[r2SCAN] orthorhombic Pd3Te2 (Cmcm): linear strain along a (%) per 1% increase in volume = 0.38, percent change in lattice parameter b per 1% change in volume = 0.47, % change in c per 1% change in cell volume = 0.15
[r2SCAN] trigonal ScMg2Rh3 (P-3m1): plasma frequency ωp = 6.0 eV, ⟨v_F²⟩^(1/2) = 0.73 ×10⁶ m/s, total DOS at the Fermi level (both spins) = 0.40 per eV per atom, electron-phonon coupling parameter λep = 0.13, electron-phonon coupling parameter for transport = 0.14, λtr-weighted median phonon energy = 16 meV
[r2SCAN+rVV10 with HSE06 band edges] P-6m2 TaN(11-20) on I-42d SiO2(101) (remark: this method failed a lab check: a barrier's change between two metals on one substrate): n-type Schottky barrier = 3.17 eV, p-type Schottky barrier = 4.66 eV
[r2SCAN+rVV10] tantalum monoboride (010) covered by potassium (110): work of separation = 0.923 J m⁻², shortest distance across the interface = 3.07 Å, work function of K minus that of TaB = -2.51 eV